Simulation summary

monoclinic potassium beryllium fluoride KBe2F5 [C2] / r2SCAN meta-GGA / unit cell volume (Z = 2): 207.0 Å³ / volume per atom: 12.94 Å³
tetragonal ThAsSe [P4/nmm] / r2SCAN meta-GGA / unit cell volume (6 atoms): 146.6 Å³
TaIrSi [F-43m] / r2SCAN meta-GGA / unit cell volume (Z = 4): 207.2 Å³ / volume per atom: 17.27 Å³
cubic PtZn intermetallic [Pm-3m] / DFT (PBE) / unit cell volume (2 atoms): 29.18 Å³ / volume per atom: 14.59 Å³
LuNa2GaS4 [I-4] / r2SCAN meta-GGA / unit cell volume (Z = 2): 412.9 Å³
orthorhombic tungsten rhenium boride W2Re4B3 [Ibam] / r2SCAN meta-GGA / unit cell volume (Z = 4): 422.3 Å³
tetragonal lithium niobium oxide Li3NbO4 [I4/mmm] / HSE06 hybrid DFT / unit cell volume: 142.2 Å³ / number of formula units Z: 2 / volume per atom: 8.888 Å³
cubic V3Mo5 intermetallic [Im-3m] / r2SCAN meta-GGA / unit cell volume: 234.1 Å³ / number of atoms in the cell: 16
monoclinic cesium copper cobalt fluoride CsCuCoF6 [C2/c] / r²SCAN+U / unit cell volume (Z = 4): 549.4 Å³
rhombohedral mercury cadmium zinc oxide HgCdZn5O7 [R3m] / DFT (PBEsol) / unit cell volume (hexagonal axes): 548.9 Å³ / number of atoms in the cell: 42
CuGe2N3 [Cmc21] / r2SCAN meta-GGA / unit cell volume: 269.0 Å³ / number of atoms in the cell: 24
chalcopyrite CuAlS2 [I-42d] / r2SCAN meta-GGA / unit cell volume: 293.2 Å³ / number of atoms in the cell: 16
orthorhombic magnesium zinc oxide MgZn5O6 [C222] / rigid-ion Morse (force field) / unit cell volume: 281.5 Å³ / number of atoms in the cell: 24
cubic LaTa2 intermetallic [Fd-3m] / DFT (PBE) / unit cell volume (24 atoms): 557.3 Å³ / volume per atom: 23.22 Å³
orthorhombic CaAlO(BO3) [Ccc2] / r2SCAN meta-GGA / unit cell volume: 723.5 Å³ / number of formula units Z: 8
orthorhombic neodymium chromium manganese boride NdCrMnB6 [Imm2] / r2SCAN meta-GGA / unit cell volume: 169.9 Å³ / number of atoms in the cell: 18